Calculated properties

r²SCAN+rVV10 shifted to the HSE06 gap gives Y₂Cs₂Te₃Se in #156 a refractive index at 589 nm (across c) of 2.74 and a refractive index at 589 nm (along c) of 2.57.
r²SCAN+rVV10 shifted to the HSE06 gap predicts that C₁₇H₈Br₂F₄O₂ in #2 has a refractive index at 589 nm (at 23° from a) of 1.62, a refractive index at 589 nm (at 25° from b) of 1.91 and a refractive index at 589 nm (at 29° from c) of 2.22.
r²SCAN shifted to the HSE06 gap predicts that LiNb13O33 in C2/m has a refractive index at 589 nm (at 4° from a) of 2.17, a refractive index at 589 nm (along b) of 2.23 and a refractive index at 589 nm (nearly perpendicular to the ab plane) of 2.26.
r²SCAN shifted to the HSE06 gap gives Pa₂Y₅O₁₂ in #12 a refractive index at 589 nm (along b) of 1.43, a refractive index at 589 nm (at 13° from c) of 2.01 and a refractive index at 589 nm (at 31° from a) of 2.10.
r²SCAN shifted to the HSE06 gap gives SnSr₂O₂S₂ in #12 a refractive index at 589 nm (at 18° from a) of 2.12, a refractive index at 589 nm (at 14° from c) of 2.25 and a refractive index at 589 nm (along b) of 2.33.
r²SCAN+U shifted to the HSE06 gap predicts that CoNaRb₂F₆ in #71 has a refractive index at 589 nm (along a) of 1.53, a refractive index at 589 nm (along b) of 1.52 and a refractive index at 589 nm (along c) of 1.51.
r²SCAN shifted to the HSE06 gap predicts that Cu₂PbTl₃F₉ in #12 has a refractive index at 589 nm (perpendicular to the ab plane) of 1.79, a refractive index at 589 nm (along b) of 1.82 and a refractive index at 589 nm (along a) of 1.84.
r²SCAN shifted to the HSE06 gap gives AuK₃H₄ in #59 a refractive index at 589 nm (along a) of 2.11, a refractive index at 589 nm (along b) of 1.97 and a refractive index at 589 nm (along c) of 2.10.